First-principles data

crystal	space group	system	theory	result
Mg5Zn3O8	I4/mmm	Cd substituting for Mg (site 2 of 2), 1 in 10	DFT-PBEsol	computed maximum gap around the Fermi energy 1.314 eV; computed occupied-unoccupied gap 1.314 eV
Mg2ScO2(PO4)	C2/c	-	DFT (r2SCAN)	principal component of the electric field gradient at the magnesium site -2.21 ×10²¹ V/m²; EFG asymmetry parameter η at the Mg site 0.74; Mg quadrupolar coupling constant C_Q (absolute value) 10.7 MHz; highest Mg NQR frequency 2.94 MHz; principal component of the electric field gradient at the scandium site -9.78 ×10²¹ V/m²; EFG asymmetry parameter η at the Sc site 0.53